[r2SCAN] Ag8V7MoF48 in C2/m: unit cell volume (Z = 2) = 1711 Å³, volume per atom = 13.37 Å³
[PBEsol] Y5AsSe4 in Immm: cell volume V (20 atoms) = 463.6 Å³
[r2SCAN] Cs2AgTeCl in #194: conventional cell volume = 397.2 Å³, number of atoms in the cell = 10
[PBEsol] HfSnSi2O8 in #119: cell volume V = 257.3 Å³, number of atoms in the cell = 24
[MACE-MPA-0 (machine-learned potential)] CaLaRh4Ge4 in #123: conventional cell volume (10 atoms) = 187.5 Å³, volume per atom = 18.75 Å³
[OFR2] TiWRu3Al3 in #25: unit cell volume (Z = 1) = 114.5 Å³, volume per atom = 14.32 Å³
[r2SCAN] Cs2NaYbCl6 in Fm-3m: cell volume V (40 atoms) = 1219 Å³, volume per atom = 30.47 Å³
[r2SCAN] InGa2AlN2P2 in Pm: unit cell volume = 131.0 Å³, number of atoms in the cell = 8